DFT results

| Crystal | Symmetry | System | Method | Mean radial shift ⟨Δr⟩ of the defect's first neighbours (negative if inward) [angstrom] | Maximum atomic displacement in the host lattice [angstrom] |
|---|---|---|---|---|---|
| TaNbCo8Al2 | P3m1, #156 | neutral cobalt vacancy (site 2 of 4), simulation box of 36 atoms | r²SCAN | -0.075 | 0.083 |
| MgPt2In | I4/mmm, #139 | neutral antisite platinum on the magnesium sublattice, simulation box of 32 atoms | r²SCAN | -0.003 | 0.084 |
| ordered Ge0.5Si2.5N4 | I-4, #82 | neutral nitrogen vacancy (next to 3 Si), simulation box of 28 atoms | HSE | -0.042 | 0.169 |
| LaIr2Ge | I41/amd, #141 | neutral antisite lanthanum on the iridium sublattice (site 2 of 3), simulation box of 32 atoms | r²SCAN | 0.372 | 0.375 |
| Pt2Ge | I4/mmm | neutral Ge vacancy, 24-atom cell | r²SCAN | -0.082 | 0.083 |
| Sc3InAl3N7 | Cm, #8 | neutral nitrogen vacancy (site 1 of 7), simulation box of 42 atoms | r²SCAN | 0.053 | 0.286 |
| Cs2AgCuO4 | Amm2, #38 | neutral copper vacancy, simulation box of 32 atoms | r²SCAN | 0.173 | 0.241 |